DFT results

With r2SCAN, we obtain for the (11-20) surface of SrYZn2Ga2 (No. 164) (4.4 Å thin film) (remark: doubtful) a work function Φ of 3.44 eV.
With r2SCAN, we obtain for the (0 0 1) surface of Zr2FePdBi2 (No. 122) (terminated by Zr2Bi2 over FePd) a work function Φ of 3.36 eV.
With r2SCAN, we obtain for the (11-22) surface of LaPt4Cu (No. 187) a work function Φ of 4.44 eV.
With r2SCAN, we obtain for the (100) surface of La4Si3 (I-43d) a work function Φ of 1.99 eV.